| compound | symmetry | theory | remark | result |
|---|---|---|---|---|
| I$\bar{4}$2d CdSnP$_2$(100)/P$\bar{4}$m2 AlInP$_2$(001) [zincblende (100)] junction, fit 4 | - | r²SCAN+rVV10 | - | shortest interatomic distance across the interface 2.32 Å |
| Ag3 Mg3 Pd2 | P$\bar{6}$2m | DFT-r2SCAN | - | real part of the dielectric function at 633 nm -14; imaginary relative permittivity (2nk) at 633 nm 5.1 |
| Co1 Pt2 Zn1 | Cmmm | DFT-r2SCAN | - | Co 3d partial density of states at the Fermi level per eV per Co atom 0.78; Pt 5d partial density of states at the Fermi level per eV per Pt atom 0.22; Zn 3d partial density of states at the Fermi level per eV per Zn atom 0.009 |
| Ca1 La2 O6 Ti1 | C2/m | HSE06+BSE | doubtful | binding energy E$_b$ of the lowest-energy direct exciton 0.689 eV; energy of the lowest optically active exciton 4.491 eV; BSE refractive index at 589 nm 2.248 |